r2SCAN + SOC predicts that Ni2 Pd3 Pt3 (Pmmm) has a magneto-crystalline anisotropy energy density K_MCA of 1.44 MJ/m³, a magnetic anisotropy energy (MAE) of 0.51 meV per magnetic atom, a μ₀H_a of 9.3 T, a magnetic hardness parameter √(K/(μ₀M_s²)) of 3.48, a theoretical maximum energy product of 30 kJ/m³ and a spin magnetization of 0.39 T. r2SCAN + SOC gives Mn1 Rb2 Se2 (Ibam) a magneto-crystalline anisotropy energy density K_MCA of 0.010 MJ/m³ and a magnetic anisotropy energy (MAE) of 0.010 meV per magnetic atom. r2SCAN + SOC predicts that KMnBi (P4/nmm) has a magneto-crystalline anisotropy energy density K_MCA of 2.98 MJ/m³ and a magnetic anisotropy energy (MAE) of 1.7 meV per magnetic atom. r2SCAN + SOC predicts that Co2 In2 Zr3 (Cmmm) has a magneto-crystalline anisotropy energy density K_MCA of 0.25 MJ/m³ and a magnetic anisotropy energy (MAE) of 0.10 meV per magnetic atom. r2SCAN + SOC gives Ga3 Ge2 Mn1 Sc3 (P6̄2m) a magneto-crystalline anisotropy energy density K_MCA of 0.11 MJ/m³ and a magnetic anisotropy energy (MAE) of 0.11 meV per magnetic atom.